Q: What does DFT-r2SCAN give for Na5Dy4Si4O16F (space group I-4)?
A: The largest Pockels coefficient is 0.31 pm/V, the largest n3r is 1.58 pm/V and the largest n3r over the permittivity along the field is 0.13 pm/V.

Task: estimate the DFT-r2SCAN result for SrCaMgSi₂O₇ (space group P2₁).
Answer: largest Pockels coefficient 1.00 pm/V, largest n3r 4.46 pm/V and largest n3r over the permittivity along the field 0.45 pm/V

Task: estimate the DFT-r2SCAN result for sodalite-type Cd₄Al₆O₁₂S.
Answer: largest Pockels coefficient 2.16 pm/V, largest n3r 11.6 pm/V, largest n3r over the permittivity along the field 1.74 pm/V and refractive index 1.753

Q: What does DFT-r2SCAN give for MgZnS₂ (space group Pna2₁)?
A: The largest Pockels coefficient is 0.42 pm/V, the largest n3r is 4.06 pm/V and the largest n3r over the permittivity along the field is 0.53 pm/V.

Q: What does DFT-r2SCAN give for Ca₄ZnO₅ (space group I4)?
A: The largest Pockels coefficient is 3.09 pm/V, the largest n3r is 22.4 pm/V and the largest n3r over the permittivity along the field is 1.51 pm/V.

Q: What does DFT-r2SCAN give for hexagonal lithium iodate?
A: The largest Pockels coefficient is 8.30 pm/V, the largest n3r is 49.5 pm/V and the largest n3r over the permittivity along the field is 7.31 pm/V.

Q: What does r2SCAN and r2SCAN+rVV10 give for 4H-lead iodide?
A: The largest Pockels coefficient is 0.73 pm/V, the largest n3r is 8.85 pm/V and the largest n3r over the permittivity along the field is 0.96 pm/V.

Task: estimate the r2SCAN and r2SCAN+rVV10 result for BaSrZnAs₂ (space group Cmc2₁).
Answer: largest Pockels coefficient 1.16 pm/V, largest n3r 34.2 pm/V and largest n3r over the permittivity along the field 1.90 pm/V